Computed values

## Y6As2TeSe3 (space group C2/m, No. 12)
r²SCAN+rVV10 results
Bader volume averaged over Y sites: 16.1 Å3
Bader volume averaged over As sites: 33.3 Å3
Bader volume averaged over Te sites: 37.7 Å3
Bader volume averaged over Se sites: 32.4 Å3